K3BAs2 in C2/c, #15, As self-interstitial (As(i)) | r²SCAN+rVV10 with HSE06 band edges (remark: further charges may be stable) | acceptor ionization energy (0/-1) 1.43 eV | (0/-1) defect level below the bottom of the conduction band 0.68 eV
SrRu2Zn2C in P4/mmm | r2SCAN meta-GGA | dNN(Ru–C) 2.05 Å | dNN(Ru–Zn) 2.58 Å | dNN(Sr–C) 2.86 Å
La2YAg2 in P4/mbm, #127 | r2SCAN meta-GGA | g(EF) 1.15 per eV per atom
P3121 Te(10-10) on P3121 B2O3(01-11) | r²SCAN+rVV10 with HSE06 band edges | valence band offset of the film with respect to the substrate 5.07 eV | conduction band offset of the film with respect to the substrate -3.03 eV
Ir4ZnAl3 in Pmmm, #47 | r2SCAN meta-GGA | shear elastic modulus 133 GPa | Young's modulus 339 GPa | lateral contraction ratio ν 0.27 | ρ 14.2 g/cc | bulk modulus (K) 247 GPa | elastic anisotropy (universal index) 0.04
Ag2CdGeS4 in Pc, #7 | r2SCAN meta-GGA | ΔEf -0.45 eV/atom
Cs2Hg3GeTe6 in C2/c, temperature: 300 | Boltzmann equation in PET-MAD, on a structure that the potential relaxed and DFT didn't | mean ratio of phonon linewidth to phonon frequency at 300 K from the Boltzmann equation with MLIP force constants 12.00 %
Pt3Cu in P4/mmm, #123, keeping the Au3Cu lattice | GGA-PBEsol | phonon-limited basal-plane resistivity at 300 K 19.23 μΩ-cm | phonon-limited resistivity along the c axis at 300 K 22.76 μΩ-cm | λep 0.614 | 300 K electron mean free path 4.079 nm
YNi2P2 in I4/mmm, #139, (001)-oriented surface, top layer half a layer of Y, then P | r2SCAN meta-GGA | directionally averaged tensile surface stress 2.0 N/m
WTi4 in C2/m | HSE03 | compression modulus 141 GPa
PdCoO2 on CdS(000-1) | r2SCAN meta-GGA | specific interfacial energy -1.26 J m⁻²
germanium in P-3m1, #164, substitutional Cr (Cr(Ge)), on 1 of 36 sublattice sites | vdW-DF-cx (remark: doubtful: the moment doesn't fit the electron count, so bands are partly filled on this k-mesh) | total spin moment per cell 2.594 μB | largest on-site spin moment 3.058 μB
Ti2RhPtCu2Al2 in P-4m2 | r2SCAN meta-GGA | CIE L* 75 | color coordinate a* 3 | colour coordinate b* 9 | C*ab 10
Rh4Sb4SeS3 in R3, +3% biaxial strain in the (0001) plane, other dimensions held | SCAN0 | calculated band gap 2.17 eV
Ba4Au2AsP in P2/m, #10 | r²SCAN+rVV10 | E_hull 90 meV per atom | cohesion energy 3.93 eV/atom | ρ 5.98 g/cc | energy of formation including the spin-orbit interaction -1.006 eV/atom
CsLuS2 in P63/mmc, at 300 K | r²SCAN+rVV10 | size of cubic forces relative to harmonic forces in per cent for classical thermal motion 18 | percentage contribution of four-phonon processes to the scattering of heat-carrying phonons 11 | coherence contribution to lattice thermal conductivity in percent 2
Ga2Si4O11 in P-1 | vdW-DF2 (remark: doubtful: it includes the strain energy of another functional's geometry) | ΔEf -2.47 eV/atom
D019 Ti3In in P63/mmc, Ga substituting for In, 1 in 6 | PBEsol+DMFT | maximum PM-phase persistent d-shell moment 0.253 μB | highest instantaneous on-site magnetic moment of the d electrons 1.694 μB
RbOsH2Br8 in P-1, #2 | r²SCAN+rVV10 | E_hull 8 meV per atom | cohesion energy 2.70 eV/atom | ρ 4.67 g/cc | energy of formation including the spin-orbit interaction -0.541 eV/atom
cubic Rb2Se(111)/hexagonal GaS(0001) heterointerface | r²SCAN+rVV10 with HSE06 band edges | valence band offset of the film with respect to the substrate 1.76 eV | conduction band offset of the film with respect to the substrate 2.11 eV
C12H8N2O4Pd in P21/c, #14 | r²SCAN+rVV10 | me* (DOS) 2.8 m₀ | 300 K effective density of conduction-band states NC 1.2e+20 per cm³ | energy separation between the two lowest conduction bands 0.00 eV | hole mass 2.4 m₀ | mh* (DOS) 7.0 m₀ | valence band effective density of states Nv at 300 K 4.6e+20 per cm³
Sc6Rh2In in Immm, #71 | r2SCAN meta-GGA | average Bader volume per Sc atom 15.0 Å^3 | average Bader volume per Rh atom 31.0 Å^3 | average Bader volume per In atom 40.0 Å^3
Cu3SbSe3 in Pnma, #62 | r2SCAN meta-GGA (remark: without LO-TO splitting) | ω_max(Γ) 223 cm^-1
AgCuZnSiTe4 in I-4, interstitial H, in the growth that favours it most | r²SCAN+rVV10 with HSE06 band edges | formation energy E_f of the defect with charge +1 for a Fermi level at the top of the valence band 1.48 eV | formation energy E_f of the defect with charge -1 for a Fermi level at the top of the valence band 1.99 eV